r²SCAN predicts that Ta4Mn3Ru [Pmmm] has a Ta 5d projected DOS at the Fermi level (states/eV per Ta atom) of 0.23, a Mn 3d projected DOS at the Fermi level (states/eV per Mn atom) of 0.23 and a Ru 4d projected DOS at the Fermi level (states/eV per Ru atom) of 0.20. r²SCAN predicts that MgMnSc4S8 [#160] has an energy above the convex hull of 72 meV per atom, a cohesive energy Ec of 5.10 eV atom⁻¹ and a mass density of 2.82 g cm⁻³. r²SCAN gives the (111) surface of YCu4Au [F-43m] (ending in Au over Cu and, on the other side, ending in 3 Cu over Y) an average surface formation energy of 1.51 J/m^2 and a mean tensile surface stress averaged over in-plane directions of 0.7 N/m. r²SCAN gives ScZr2Ir3 [#164] a shortest Zr–Ir bond length of 2.81 Å and a shortest Sc–Ir bond length of 2.83 Å. r²SCAN predicts that Co4AuGa5 [#123] has a net magnetization of 0.21 Bohr magnetons per atom. r²SCAN gives Sr2NBr [R-3m] (at 600 K) a phonon thermal conductivity (κph) of 1.7 W m-1 K-1, a kL (no isotope scattering) of 1.7 W m-1 K-1, a lattice thermal conductivity including grain-boundary scattering (100 nm grains) of 1.5 W m-1 K-1, a lattice heat diffusivity of 1.0 mm²/s, a volumetric heat capacity at constant volume of 1.66 MJ/(m³ K) and a heat-capacity-weighted anharmonic linewidth-to-frequency ratio in percent of 7.4. HISS gives C13H9NSe [#19] (at p = 1 GPa) a calculated E_gap of 3.37 eV. r²SCAN gives a Be5Au/AlN (000-1) stack an interfacial energy of 1.05 J/m^2.